Simulation summary

[r2SCAN] Eu2MgSi2O7 (space group P-421m), at 300 K: 50% thermal conductivity accumulation frequency = 41 1/cm, 90% thermal conductivity accumulation frequency = 337 1/cm